At the r²SCAN level, the (101) surface of NbCoB2 (Pnma) (ending in 2 Co over 2 B) shows an outer atoms move out from slab middle (Co) of -0.01 Å. At the r²SCAN level, Sr10(PO4)6S (P-3) shows an electron Frohlich coupling of 4.86, an electron polaron binding of 206 meV, an electron polaron mass of 3.2 m_e, a hole Frohlich coupling of 15.6 and a mean longitudinal polar phonon of 40 meV. According to r²SCAN, HgMg3Te4 (Amm2) (remark: doubtful) has a mean electronic relative permittivity of 6.373 and a long-wavelength refractive index (mean over directions) of 2.524. At the r²SCAN level, AuPd12Fe6 (R-3, no. 148) shows a states at the Fermi level of 0.61 per eV per atom.